| compound | space group | case | theory | total energy per atom referenced to zero strain [meV/atom] | shear component of the stress tensor [GPa] |
|---|---|---|---|---|---|
| Ta2O5 | Cmmm | [001], [100] shear strain component = +4.5% | PBEsol+D3(BJ)-ATM | 5.411 | 2.820 |